First-principles data

According to r2SCAN, V₈Tl₇Rb₉O₂₈ (P3m1) has a holes' distance to the next band at their edge of 0.64 eV, an electrons' least distance to the next band, among the states near their edge of 0.00 eV, a holes' least distance to the next band, among the states near their edge of 0.48 eV, a distance from the electrons' edge to the other spin's of 0.00 eV and a distance from the holes' edge to the other spin's of 0.00 eV.

According to r²SCAN+rVV10, MnBaSbF (P4/nmm) has a holes' distance to the next band at their edge of 0.00 eV, an electrons' least distance to the next band, among the states near their edge of 0.00 eV, a holes' least distance to the next band, among the states near their edge of 0.00 eV, a distance from the electrons' edge to the other spin's of 0.00 eV and a distance from the holes' edge to the other spin's of 0.00 eV.

At the r2SCAN level, ZnMnCa₂Sb₂F₂ (R3m) shows a holes' distance to the next band at their edge of 0.30 eV, an electrons' least distance to the next band, among the states near their edge of 0.02 eV and a holes' least distance to the next band, among the states near their edge of 0.25 eV.

According to r²SCAN+rVV10, InZrF7 (P21) has a holes' distance to the next band at their edge of 0.10 eV, an electrons' least distance to the next band, among the states near their edge of 0.00 eV, a holes' least distance to the next band, among the states near their edge of 0.00 eV, a distance from the electrons' edge to the other spin's of 0.00 eV and a distance from the holes' edge to the other spin's of 0.00 eV.

According to r²SCAN+rVV10, PdCs₂Cl₅ (I4/mmm) has a holes' distance to the next band at their edge of 1.19 eV, an electrons' least distance to the next band, among the states near their edge of 0.16 eV and a holes' least distance to the next band, among the states near their edge of 1.04 eV.

At the r²SCAN+rVV10 level, tetragonal double perovskite AuAgCs₂Cl₆ shows a holes' distance to the next band at their edge of 1.23 eV, an electrons' least distance to the next band, among the states near their edge of 3.43 eV, a holes' least distance to the next band, among the states near their edge of 1.10 eV and a greater of the two carriers' density-of-states masses of 2.42 mₑ.

At the r²SCAN+rVV10 level, In₂CaTe₃I₂ (P3m1) shows a holes' distance to the next band at their edge of 0.61 eV, an electrons' least distance to the next band, among the states near their edge of 0.32 eV, a holes' least distance to the next band, among the states near their edge of 0.11 eV and a mean electron mass within the layers of 0.41 mₑ.

According to r2SCAN, Ag₂SeO₄ (P31m) has a holes' distance to the next band at their edge of 0.00 eV, an electrons' least distance to the next band, among the states near their edge of 3.91 eV, a holes' least distance to the next band, among the states near their edge of 0.00 eV and a mean hole mass within the layers in r2SCAN of 0.96 mₑ.

At the r²SCAN+rVV10 level, LaKSiS₄ (P2₁) shows a holes' distance to the next band at their edge of 0.28 eV, an electrons' least distance to the next band, among the states near their edge of 0.38 eV and a holes' least distance to the next band, among the states near their edge of 0.15 eV.

At the r2SCAN level, KNbO2 (P63/mmc) shows a holes' distance to the next band at their edge of 0.28 eV, an electrons' least distance to the next band, among the states near their edge of 0.00 eV, a holes' least distance to the next band, among the states near their edge of 0.06 eV, a distance from the electrons' edge to the other spin's of 0.00 eV and a distance from the holes' edge to the other spin's of 0.00 eV.